Calculated properties

Q: What does r2SCAN give for Zn2AuTa (P4/mmm, #123)?
A: The intensity reflection coefficient at 450 nm is 48 %, the intensity reflection coefficient at 550 nm is 52 %, the intensity reflection coefficient at 633 nm is 61 % and the intensity reflection coefficient at 650 nm is 62 %.

Q: What does r2SCAN+U give for orthorhombic aluminum tungstate?
A: The calculated electronic band gap is 5.10 eV.

Q: What does PBEsol give for SrHfPd2Al (I-4m2)?
A: The softest optical mode frequency at q = 0 (negative if unstable) is 99.54 cm^-1, the phonon-limited in-plane resistivity ρab at room temperature is 56.75 uOhm cm, the phonon-induced electrical resistivity in the c direction at room temperature is 85.01 uOhm cm, the electron-phonon interaction constant lambda is 0.665 and the average distance an electron travels between collisions at room temperature is 2.522 nm.

Q: What does optPBE-vdW give for Rh4NbSc (F-43m, #216) (remark: without LO-TO splitting)?
A: The maximum zone-center phonon frequency (no LO-TO splitting) is 323 cm^-1.

Q: What does r2SCAN+rVV10 give for Fm-3m Pb(111) on P-3m1 MgI2(0001) (remark: this method failed a lab check: work of separation)?
A: The work of separation is 0.245 J/m².

Task: estimate the r2SCAN+D3 result for spinel zinc ferrite (remark: with HSE06's ε∞).
Answer: maximum phonon frequency at Γ with the non-analytical term correction 661 cm^-1

Task: estimate the r2SCAN result for NbNi15Sb4 (P4/mmm).
Answer: number of electrons in occupied 4d states per Nb atom 4.3, band center ε_4d − EF of occupied Nb states -3.76 eV, number of electrons in occupied 3d states per Ni atom 8.9, band center ε_3d − EF of occupied Ni states -2.16 eV, number of electrons in occupied 5s states per Sb atom 1.6 and band center ε_5s − EF of occupied Sb states -11.11 eV

Task: estimate the r2SCAN result for La5C2Cl9 (P-1).
Answer: linear pressure coefficient of Eg -45.7 meV/GPa, calculated hydrostatic deformation potential of the gap (dE_g/dlnV) 1.64 eV, calculated rate of change of the minimum vertical gap with the natural logarithm of volume 1.28 eV and K 36.0 GPa

Task: estimate the r2SCAN+rVV10 result for SnLa4PS2 (P2/m, #10).
Answer: DOS at EF with SOC 0.36 per eV per atom

Task: estimate the HSE06 with spin–orbit coupling result for holes in Na2B2O4(OH)4·6H2O (P-1) (remark: The holes are so heavy that they may hop rather than move in bands, which the calculation assumes).
Answer: Seebeck coefficient α for a doping density of 1e+18/cm³ at 900 K 785 uV/K, Seebeck coefficient α for a doping density of 1e+19/cm³ at 900 K 587 uV/K, Seebeck coefficient α for a doping density of 1e+20/cm³ at 900 K 388 uV/K and Seebeck coefficient α for a doping density of 1e+21/cm³ at 900 K 183 uV/K

Q: What does r2SCAN give for Ge5TeSe4 (C2/m)?
A: The B/G is 1.19, the vl is 4.39 km/s, the transverse acoustic velocity is 2.76 km/s, the average sound velocity is 3.04 km/s, the Debye temperature (ΘD) is 317 K and the minimum phonon thermal conductivity is 0.68 W m⁻¹ K⁻¹.

Q: What does r2SCAN+rVV10 give for 2H-tin disulfide?
A: The number of electrons in occupied 5s states per Sn atom is 1.2, the centre of gravity of the occupied Sn 5s states with respect to the top of the valence band is -7.51 eV, the number of electrons in occupied 5p states per Sn atom is 2.0, the number of electrons in occupied 3p states per S atom is 4.5 and the centre of gravity of the occupied S 3p states with respect to the top of the valence band is -1.91 eV.

Q: What does HSE06 give for CsNbP2O8 (C2/m, #12)?
A: The high-frequency relative permittivity is 2.82, the index of refraction (n) is 1.68, the birefringence δ is 0.105, the reflectance R (hν < Eg) is 0.064 and the electronic contribution to the polarizability is 18.3 Å³ per formula unit.

Q: What does r2SCAN+rVV10 give for Ba2GeSb2 (C2/m)?
A: The L* value is 71, the a* (CIELAB colour) is 0.00, the CIE 1976 b* coordinate is 1 and the C*ab is 1.

Q: What does r2SCAN give for TaTiB2 (Amm2, #38)?
A: The nearest-neighbour spacing d(B–B) is 1.84 angstrom, the nearest-neighbour bond length d(Ti–B) is 2.37 angstrom and the nearest-neighbour bond length d(Ta–B) is 2.38 angstrom.

Q: What does r2SCAN give for Cu5As (Cmmm)?
A: The nearest-neighbour spacing d(Cu–Cu) is 2.51 angstrom and the nearest-neighbour bond length d(Cu–As) is 2.58 angstrom.

Task: estimate the r2SCAN result for Hf2VAuN (P4/mmm).
Answer: ρλ product along the least favorable axis 23.7 ×10⁻¹⁶ Ω m²

Task: estimate the r2SCAN+D3(BJ) result for Zn3MgS2Se2 (R3m, #160) (uniaxially strained by -0.5% along [0001]).
Answer: calculated minimum vertical band gap 2.141 eV

Q: What does r2SCAN give for TiPaNaO5 (C2/c, #15)?
A: The energy above the hull (EAH) is 73 meV/atom, the cohesion energy is 6.59 eV per atom, the density is 4.82 g/cc and the formation energy E_f calculated with spin–orbit coupling (SOC) is -3.309 eV per atom.

Task: estimate the HSE06 result for InSiS3 (P-31m).
Answer: high-frequency relative permittivity 4.91, lowest zone-center optical phonon frequency 57 cm^-1 and highest phonon frequency at Γ with the non-analytical term correction 603 cm^-1

Task: estimate the r2SCAN result for K2HgNpO6 (C2/m).
Answer: nearest-neighbour bond length d(Np–O) 1.88 angstrom, nearest-neighbour bond length d(Hg–O) 2.10 angstrom and nearest-neighbour bond length d(K–O) 2.81 angstrom

Q: What does HSE06 give for the (101) surface of VTe4 (P4/mcc) (ending in Te over Te and V, from the bulk band edges)?
A: The surface ionization potential is 5.07 eV.

Q: What does r2SCAN give for AlLaCa (C2/m, #12)?
A: The ρλ product along the least favorable axis is 80.2 ×10⁻¹⁶ Ω m².

Task: estimate the HSE06 result for the (001) surface of LaCoO3 (Pnma) (8.1 Å film).
Answer: total magnetic moment per atom 0.40 μB per atom

Task: estimate the r2SCAN result for Ba2Sb2O5 (Pnma, #62).
Answer: shear modulus 20 GPa and Young's modulus 52 GPa

Q: What does r2SCAN give for ReRbCs4O6 (C2/m, #12)?
A: The calculated direct gap Eg,dir with spin-orbit coupling included is 2.68 eV.

Q: What does r2SCAN+rVV10 give for CaSr5Se6 (C2/m, #12)?
A: The strontium phonon band centre is 119 cm^-1, the calcium phonon band centre is 160 cm^-1 and the selenium phonon band centre is 124 cm^-1.

Q: What does GFN1-xTB (tight binding) give for Si3GeSn2 (I-4m2) (+3% biaxial strain in the (001) plane)?
A: The mean atomic volume is 26.3 Å³ per atom.

Q: What does r2SCAN+rVV10 give for BiSn2Te3 (Immm)?
A: The number of electrons in occupied 6s states per Bi atom is 2.0, the band center ε_6s − EF of occupied Bi states is -11.44 eV, the number of electrons in occupied 6p states per Bi atom is 2.8, the band center ε_6p − EF of occupied Bi states is -3.58 eV, the number of electrons in occupied 5s states per Sn atom is 1.9 and the band center ε_5s − EF of occupied Sn states is -6.79 eV.

Q: What does r2SCAN+U give for potassium chromite (P63/mmc, #194)?
A: The energy above the hull (EAH) is 0.0 meV/atom and the density is 4.27 g/cc.

Q: What does r2SCAN give for In2Cu4MgSc (P4/mmm, #123)?
A: The intraband plasma frequency is 4.74 eV, the Fermi velocity vF (rms) is 7.11 ×10⁵ m/s, the ρ0 × λ is 16.9 ×10⁻¹⁶ Ω m², the minimum unscreened plasma frequency is 4.20 eV, the ħω_p (max) is 4.99 eV and the product of resistivity and electron mean free path along the most favourable axis is 15.7 ×10⁻¹⁶ Ω m².

Task: estimate the PBEsol result for InB3N4 (Cm, #8) (-0.5% (001) biaxial strain).
Answer: mean atomic volume 8.5 Å³ per atom